Simulation summary

SnGe2Si in I-42d, p-type carriers / HSE06 + spin-orbit coupling / thermoelectric power at 600 K and a carrier density of 1e+18 cm⁻³ 524 uV/K / thermoelectric power at 600 K and a carrier density of 1e+19 cm⁻³ 330 uV/K / thermoelectric power at 600 K and a carrier density of 1e+20 cm⁻³ 163 uV/K / thermoelectric power at 600 K and a carrier density of 1e+21 cm⁻³ 60 uV/K
magnesium zinc telluride MgZnTe2 in Cm, n-type conduction / HSE06 + spin-orbit coupling / thermoelectric power at 600 K and a carrier density of 1e+18 cm⁻³ -374 uV/K / thermoelectric power at 600 K and a carrier density of 1e+19 cm⁻³ -194 uV/K / thermoelectric power at 600 K and a carrier density of 1e+20 cm⁻³ -103 uV/K